Calculated properties

| Formula | Symmetry | Functional | ΔE_hull [meV atom⁻¹] | Electronic density of states at the Fermi level N(EF) [per eV per atom] | γ_band [mJ/(mol K²)] | Crystal density [g/cm³] |
|---|---|---|---|---|---|---|
| tetragonal Cu3CaBa2O6 | P4/mmm | r2SCAN+U | 48 | 0.39 | 11.0 | 5.60 |